Simulation summary

r2SCAN gives Mn4Fe3Al (Immm) a first-step magnesium uptake by weight of starting material of 16.4 %.